First-principles data

ScMnZn$_{17}$ in R3m / r2SCAN / atomic volume 14.9 Å³ per atom
TaMoRh$_{8}$ in Cmmm, (001)-plane biaxial strain: -1% / HSE06 / atomic volume 14.0 Å³ per atom
Er3Rh3Ga8 in Immm / r2SCAN / atomic volume 17.5 Å³ per atom
SiF4 in I-43m, at 6 GPa / PET-OMat-S+D3(BJ) (machine-learned potential) / atomic volume 12.2 Å³ per atom
double perovskite Cs$_{2}$ScAgBr$_{6}$ / PET-MAD-S 1.6 (machine-learned potential) / atomic volume 33.4 Å³ per atom
Ga$_{2}$AlAs$_{3}$ in I$\bar{4}$m2, (001)-plane biaxial strain: +1.2% / r2SCAN / atomic volume 23.1 Å³ per atom
SrRuRhP$_{2}$ in I$\bar{4}$m2 / r2SCAN / atomic volume 18.6 Å³ per atom
Li4AgGe in Cmcm / r2SCAN / atomic volume 14.9 Å³ per atom
SrPdO(AsO4) in C2/c / r2SCAN / atomic volume 14.1 Å³ per atom
ordered MgAg$_{2}$SiSe$_{2.5}$S$_{1.5}$ in P1 / r2SCAN / atomic volume 23.7 Å³ per atom
TiNbMo$_{4}$Ru$_{2}$ in R$\bar{3}$m / PET-MAD-S 1.6 (machine-learned potential) / atomic volume 15.4 Å³ per atom
K$_{3}$DyNb$_{2}$O$_{8}$ in P$\bar{3}$m1 / r2SCAN / atomic volume 17.5 Å³ per atom